A (010)-oriented surface of Sc$_2$SnO$_5$ in C2/c, no. 15 was studied in DFT-r2SCAN, where its surface energy γ equals 1.01 J m⁻².